Simulation summary

formula; space group; method; remark; result
La2RhAgBi4; P-4m2, No. 115; r2SCAN+rVV10; -; "band centre from the Fermi level (filled shells, Ag 4d) -5.43 eV; electrons per atom (filled shells, Bi 6s) 1.7; band centre from the Fermi level (filled shells, Bi 6s) -11.00 eV; electrons per atom (filled shells, Bi 6p) 3.3; band centre from the Fermi level (filled shells, Bi 6p) -2.61 eV"
LaAgC; C2/m; r²SCAN; -; elastic constant (C46) 9.8 GPa
Pt5Cu; C2/m, No. 12; r²SCAN; -; "interband ε2 (3 eV) 10; interband ε2 (5 eV) 4.8"
Ba2RhPdBi4; Amm2, No. 38; r2SCAN+rVV10; metallic, and in good metals electrons carry most of the heat; "bulk over shear modulus 2.61; longitudinal sound speed 3.07 km/s; transverse sound speed 1.55 km/s; mean sound speed 1.74 km/s; Debye temperature 166 K; minimum lattice thermal conductivity 0.36 W/(m K)"
Ca6MgCd3Al2; I4mm, No. 107; r²SCAN; -; calculated band gap 0.0 eV
NiAuO2; P63/mmc; r2SCAN+U; -; formation energy -0.8 eV per atom
Ti4Ta2NbMo2; P-1; r²SCAN; -; "elastic constant (C44) 56.9 GPa; elastic constant (C55) 56.4 GPa; elastic constant (C66) 56.8 GPa; elastic constant (C14) -13.3 GPa; elastic constant (C15) -3.3 GPa; elastic constant (C16) 8.3 GPa"
LaYRu2Si4; Pm, No. 6; r²SCAN; -; formation energy -0.9 eV per atom